DFT results

PdPtBe4 in Pmn21, spin-orbit: if heavy | the bands' velocities (r2SCAN, with PBEsol's spin-orbit correction) | r2SCAN plasma energy including any spin-orbit correction 5.25 eV
PaC in Fm-3m | the bands' velocities (r2SCAN, with PBEsol's spin-orbit correction) | r2SCAN plasma energy including any spin-orbit correction 5.43 eV
Bi₃Sc₄Te in Pmm2, spin-orbit: if heavy | the bands' velocities (r2SCAN, with PBEsol's spin-orbit correction) | r2SCAN plasma energy including any spin-orbit correction 2.62 eV
CuSb in P6₃/mmc | the bands' velocities (r2SCAN, with PBEsol's spin-orbit correction) | r2SCAN plasma energy including any spin-orbit correction 7.33 eV
Pt₇Te₂Se₆ in P-3m1, spin-orbit: if heavy | the bands' velocities (r2SCAN, with PBEsol's spin-orbit correction) | r2SCAN plasma energy including any spin-orbit correction 3.79 eV
ε-Hf₃N₂ | the bands' velocities (r2SCAN, with PBEsol's spin-orbit correction) | r2SCAN plasma energy including any spin-orbit correction 3.49 eV